DFT results

Y-Pt-Sn compound Y6PtSn2 (space group P-62m, hexagonal) by DFT (r2SCAN) → net spin moment μS from a spin-orbit calculation 3.22 μB per formula unit
V5Sb(PO4)6 (space group P1) by r2SCAN+U → net spin moment μS from a spin-orbit calculation 2.00 μB per formula unit
bismuth iron tin oxide (BiFe2SnO6) (space group P1, triclinic) by r2SCAN+U → net spin moment μS from a spin-orbit calculation 1.00 μB per formula unit
La4P2Te (space group R-3m) by r2SCAN+rVV10 → net spin moment μS from a spin-orbit calculation 2.32 μB per formula unit
La-Pd-Bi compound La5Pd2Bi (space group I4/mcm, tetragonal) by DFT (r2SCAN) → net spin moment μS from a spin-orbit calculation 0.91 μB per formula unit
RbBa2Os3O12 (space group R-3m) by DFT (r2SCAN) → net spin moment μS from a spin-orbit calculation 1.00 μB per formula unit
bismuth gallium oxide (Bi5Ga2O12) (space group C2/m, monoclinic) by DFT (r2SCAN) → net spin moment μS from a spin-orbit calculation 0.97 μB per formula unit
thallium uranium osmium oxide (Tl2UOs3O12) (space group R-3m, rhombohedral) by DFT (r2SCAN) → net spin moment μS from a spin-orbit calculation 0.64 μB per formula unit